Crystal; Space group; Method; Result
TlBiPo₂; R3̄m; r2SCAN+rVV10; "rms vibrational amplitude of thallium along a single axis at T = 0 K 0.046 Å; rms vibrational amplitude of bismuth along a single axis at T = 0 K 0.040 Å; rms vibrational amplitude of polonium along a single axis at T = 0 K 0.037 Å"
ScIn₂Al; P4/mmm; r2SCAN; "modulus of rigidity 40.0 GPa; E 101 GPa; transverse contraction ratio 0.27; ρ_calc 6.06 g/cm3; inverse volume compressibility 72.9 GPa; universal anisotropy index A^U 0.04"